Simulation summary

| Crystal | Symmetry | Case | Functional | 3rd-order/2nd-order force ratio in percent for thermal displacements with classical statistics | Four-phonon share of heat-carrying phonon scattering in per cent | Percentage of lattice thermal conductivity from wave-like tunnelling |
|---|---|---|---|---|---|---|
| Mg<sub>2</sub>PdO<sub>4</sub> | No. 65 | temp. 300 K | r2SCAN | 14 | 5 | 1 |